Simulation summary

cadmium calcium oxide (Cd3CaO4) [Cmmm] ((001) in-plane biaxial strain of +1%, no out-of-plane cell relaxation) was studied in B1WC, where its theoretical bandgap equals 1.31 eV.
Within r2SCAN, HfTe [I41md] is found to have a theoretical band-gap energy (incl. SOC) of 0.00 eV.
Ag6Au2In intermetallic [C2/c] was studied in r2SCAN, where its average QTAIM atomic volume of Ag equals 17.3 Å³, its average QTAIM atomic volume of Au equals 20.6 Å³ and its average QTAIM atomic volume of In equals 16.8 Å³.
Within r2SCAN, Hf5Co4Pd intermetallic [P4/mmm] is found to have a logarithmic derivative of the magnetic moment with respect to volume of 1.56 and a bulk modulus −V(∂P/∂V) of 152 GPa.
potassium scandium niobium chloride (KScNb6Cl18) [R3] was studied in r2SCAN, where its average QTAIM atomic volume of K equals 22.9 Å³, its average QTAIM atomic volume of Sc equals 9.9 Å³, its average QTAIM atomic volume of Nb equals 13.8 Å³ and its average QTAIM atomic volume of Cl equals 27.4 Å³.
Within HSE06, WC-type niobium mononitride is found to have a lowest q = 0 optical phonon frequency ν_opt (minus sign if imaginary) of 550.6 cm⁻¹.
dicopper antimonide [C2/m] was studied in r2SCAN+rVV10, where its formation enthalpy equals 0.09 eV per atom. Experiment gives Cu2Sb (γ, P4/nmm) a formation enthalpy of -12.6 kJ/mol.
Sc3IrGa5 [Amm2] was studied in r2SCAN, where its dNN(Ir–Ga) equals 2.52 angstrom, its shortest Ga–Ga distance equals 2.55 angstrom and its dNN(Sc–Ga) equals 2.81 angstrom.